[r²SCAN, from the optical spectrum] Li6CaSn2Bi (space group Immm): plasma frequency of the Drude term = 3.42 eV
[r²SCAN, from the optical spectrum] Sc4Mg3O8 (space group R-3m, No. 166), wavelength: 633, thickness: 10: plasma frequency of the Drude term = 2.45 eV
[r²SCAN, from the optical spectrum] PdCaLi (space group Pnma, No. 62): plasma frequency of the Drude term = 3.64 eV
[r²SCAN, from the optical spectrum] HfSc2Se4 (space group Cmmm, No. 65): plasma frequency of the Drude term = 4.05 eV
[PBEsol, from the optical spectrum] NP-SnPdLa, wavelength: 800, thickness: 10: plasma frequency of the Drude term = 2.80 eV
[r²SCAN, from the optical spectrum] Cu2SmSi2 (space group I4/mmm, No. 139), wavelength: 633, thickness: 10: plasma frequency of the Drude term = 5.26 eV